Simulation summary

We ran PBEsol on Ta2WSi6 (space group C222) and found that its volume per atom is 14.0 Å3/atom.
Measurements on Mn2TiO4 (spinel, Fd-3m) find a saturation moment per atom of 0.0643 μB. Measurements on Mn2TiO4 (α, P4122) find an ordered moment of 4.9 μB (for Mn, Mn I site, neutron diffraction). When Mn2TiO4 (space group Imma) is calculated with r2SCAN+U, the maximum local magnetic moment is 4.15 μB, the magnetization is 0.00 T and the energy gain of the FM state over the most stable alternative spin configuration is -43 meV per magnetic atom.
We ran r2SCAN+rVV10 shifted to the HSE06 gap on W2MoS6 (space group P-6m2) and found that its RI (long-wavelength limit) is 3.30, its optical permittivity ε_opt is 10.9, its n at 589 nm is 3.98, its Δn(λ → ∞) is 0.749, its birefringence at a wavelength of 589 nm is 1.444 and its direct absorption onset at α = 1 μm⁻¹ is 2.14 eV.
We ran r2SCAN on CuRh2Se4 (space group Fd-3m) and found that its ħω_p is 1.86 eV, its rms Fermi velocity ⟨v_F²⟩^(1/2) is 1.79 ×10⁵ m/s and its interconnect figure of merit ρλ is 28.0 ×10⁻¹⁶ Ω m².
We ran optB88-vdW on Zn3Pt2Ga4 (space group C2/m) and found that its DOS within ~0.2 eV of E_F is 0.301 states/eV per atom.
When the (201) surface of HoCoNi2B2 (space group Cmmm) (no spin) is calculated with LDA, the surface energy is 2.44 J/m^2.
When electron carriers in Li2VO2(PO4) (space group Pna21) is calculated with HSE06 with spin–orbit coupling (remark: The electrons are so heavy that they may hop rather than move in bands, which the calculation assumes), the Seebeck coefficient at 900 K and a carrier concentration of 1e+18 cm⁻³ is -824 μV/K, the Seebeck coefficient at 900 K and a carrier concentration of 1e+19 cm⁻³ is -625 μV/K, the Seebeck coefficient at 900 K and a carrier concentration of 1e+20 cm⁻³ is -427 μV/K and the Seebeck coefficient at 900 K and a carrier concentration of 1e+21 cm⁻³ is -227 μV/K.
When recoil-free γ-ray resonance absorption by antimony-121 in Ni3Mn2Sb(PO4)6 (space group P1) is calculated with r2SCAN, the chemical isomer shift of antimony with respect to InSb is 9.16 mm/s, the eQV_zz(Sb) is 2.44 mm/s, the V_zz at the Sb nucleus is -5.56 ×10²¹ V/m² and the antimony electric field gradient (EFG) asymmetry parameter is 0.42.
When Rb2Pt3Te4 (space group Fmmm) is calculated with mTASK, the calculated minimum vertical band gap is 1.607 eV.
We ran r2SCAN shifted to the HSE06 gap on FrAlF4·2H2O (space group C2/c) and found that its RI (long-wavelength limit) is 1.46, its optical permittivity ε_opt is 2.13, its n at 589 nm is 1.47, its Δn(λ → ∞) is 0.016, its birefringence at a wavelength of 589 nm is 0.016 and its Abbe number is 100.
We ran r2SCAN on Au4Cu2Zn3 (space group C2/m) and found that its mean nearest-neighbour (NN) distance of zinc for a coordination number of 12 is 2.770 Å.
We ran PBEsol+DMFT at 600 K with U = 5.1 eV and a fixed double counting on TaCo2Pd (space group R-3m) (u: 5.1, double counting: fixed, kelvin: 600) and found that its proportion of states on the magnetic ions at the poorer edge of the DMFT band gap, defined as 0 if the gap is absent or set by a broad band is 0.00 %.
We ran r2SCAN on SrZn4Si3 (space group P4/mmm) and found that its modulus of elasticity in shear is 42.2 GPa, its modulus of elasticity is 107 GPa, its Poisson's ratio is 0.27, its mass density is 4.98 g/cc, its hydrostatic bulk modulus is 75.9 GPa and its elastic anisotropy index Aᵁ is 0.35.
We ran r2SCAN+rVV10 on InRhF6 (space group C2/m) and found that its In-projected mean phonon frequency is 174 cm-1, its Rh-projected mean phonon frequency is 261 cm-1 and its F-projected mean phonon frequency is 325 cm-1.
We ran r2SCAN on Y2C3N6 (space group C2/m) and found that its volume per atom is 12.7 Å3/atom.
When TaMo4 (space group I4/m) (+3.6% biaxial strain in the (001) plane) is calculated with r2SCAN, the calculated energy band gap is 0.00 eV.
We ran r2SCAN on Sc6MoO12 (space group R-3) (at 300 K) and found that its intragranular κ_lat along the a axis (grain size 100 nm) is 3.3 W m-1 K-1, its single-grain lattice thermal conductivity κ_l (b axis, 100 nm grain) is 3.3 W m-1 K-1 and its κ_L ∥ c (within one 100 nm grain) is 4.5 W m-1 K-1.
When the interface between Mg(0001) and LaScO3(100) is calculated with r2SCAN+rVV10 with HSE06 band edges, the Schottky barrier to the conduction band is 1.50 eV.
We ran HSE06 on InGa5As6 (space group Pmm2) (at the lattice parameters of InGa5P6) and found that its calculated energy band gap is 1.75 eV.
When Li2CaSiO4 (space group I-42m) is calculated with r2SCAN shifted to the HSE06 gap, the direct absorption onset at α = 1 μm⁻¹ is 7.76 eV, the calculated offset of the absorption onset above the band gap is 0.54 eV, the direct absorption onset at α = 10 μm⁻¹ is 8.22 eV, the linear absorption coefficient (direct transitions, 589 nm) is 0.00 per μm and the maximum theoretical PV efficiency for a 0.5-micrometer-thick absorber (direct absorption only) is 0.0 %.
We ran HSE06 with spin–orbit coupling on hole carriers in Sr(OH)Cl (space group P63mc) (remark: The holes are so heavy that they may hop rather than move in bands, which the calculation assumes) and found that its (S²σ/τ)_max at room temperature is 16 ×10¹⁰ W/(m K² s), its (S²σ/τ)_max at T = 600 K is 24 ×10¹⁰ W/(m K² s) and its (S²σ/τ)_max at T = 900 K is 26 ×10¹⁰ W/(m K² s).
We ran HSE06 on the neutral V_N defect (site 1 of 2) in ScTi5N6 (space group C2/m) (36-atom cell, chemical potentials of the pure elements) (remark: doubtful: it includes the strain energy of another functional's geometry) and found that its E_form is 2.77 eV.
When Cs5Pb2S4 (space group C2/m) is calculated with r2SCAN+rVV10, the imaginary part of the dielectric constant due to interband transitions at 0.5 eV is 0.00, the imaginary part of the dielectric constant due to interband transitions at 0.75 eV is 0.02, the imaginary part of the dielectric constant due to interband transitions at 1 eV is 0.17, the imaginary part of the dielectric constant due to interband transitions at 1.25 eV is 0.43, the imaginary part of the dielectric constant due to interband transitions at 1.5 eV is 1.9 and the imaginary part of the dielectric constant due to interband transitions at 2 eV is 1.9.
When Rb3Bi2PaO9 (space group P-3m1) is calculated with r2SCAN, the ab-plane effective electron mass is 0.15 m_e and the c-axis electron effective mass is 0.82 m_e.
We ran PBEsol on TaNbRu2Co2Pt2 (space group Pmmm) (1 + 1 superlattice) and found that its volume per atom is 13.7 Å3/atom.
When HgMg3S3Se (space group R3m) is calculated with PET-OMAD-S (machine-learned potential) (remark: without LO-TO splitting), the highest-frequency Γ mode without LO–TO splitting is 373 cm-1.
When SrGdAgS3 (space group C2/m) is calculated with r2SCAN (remark: has imaginary modes; without LO-TO splitting), the highest-frequency Γ mode without LO–TO splitting is 294 cm-1.
When Ac2MnSbS6 (space group P21/c) is calculated with r2SCAN, the orbital-resolved DOS at E_F for Mn 3d (eV⁻¹ per Mn atom) is 0.15, the orbital-resolved DOS at E_F for Ac 6d (eV⁻¹ per Ac atom) is 0.021, the orbital-resolved DOS at E_F for Ac 5f (eV⁻¹ per Ac atom) is 0.013, the orbital-resolved DOS at E_F for Sb 5s (eV⁻¹ per Sb atom) is 0.17, the orbital-resolved DOS at E_F for Sb 5p (eV⁻¹ per Sb atom) is 0.012 and the orbital-resolved DOS at E_F for S 3p (eV⁻¹ per S atom) is 0.13.
When the 4H-SiC(000-1)–TiIr3 interface is calculated with r2SCAN with HSE06 band edges (remark: this method failed its lab check), the Schottky barrier to the conduction band is 1.66 eV and the Schottky barrier to the valence band is 1.48 eV.
We ran r2SCAN on CaY5N6 (space group C2/m) and found that its ħω_p is 2.83 eV, its rms Fermi velocity ⟨v_F²⟩^(1/2) is 2.83 ×10⁵ m/s, its interconnect figure of merit ρλ is 19.7 ×10⁻¹⁶ Ω m², its ħω_p,min is 2.74 eV, its Drude plasma energy (maximum over directions) is 2.94 eV and its ρ × λ (best axis) is 18.0 ×10⁻¹⁶ Ω m².
We ran r2SCAN+rVV10 with HSE06 band edges on the H_i defect in 3R-WSe2 (under the most favorable growth conditions for the defect) and found that its charge-state +1 formation energy (E_F at the VB maximum) is 0.91 eV, its charge-state 0 formation energy (E_F at the VB maximum) is 2.02 eV and its charge-state -1 formation energy (E_F at the VB maximum) is 3.70 eV.
When Mn4Al3 (space group C2/m) is calculated with r2SCAN, the N(E_F) is 0.75 per eV per atom.